Computed values

* monoclinic gadolinium hafnate [C2/m, #12], at 600 K: r2SCAN meta-GGA lattice thermal conductivity within one 100 nm grain (a) 2.6 W/(m K), lattice thermal conductivity within one 100 nm grain (b) 2.1 W/(m K), lattice thermal conductivity within one 100 nm grain (c) 2.3 W/(m K)
* La2AgGaS5 [Cmc21], at 300 K: r2SCAN meta-GGA lattice thermal conductivity within one 100 nm grain (a) 1.3 W/(m K), lattice thermal conductivity within one 100 nm grain (b) 0.48 W/(m K), lattice thermal conductivity within one 100 nm grain (c) 0.61 W/(m K)